formula  space group  case  functional  lowest optical phonon at the zone centre (negative if imaginary) [cm⁻¹]
AuBO2  C2/m  on the lattice of AgBO2  DFT-HSE06  87.42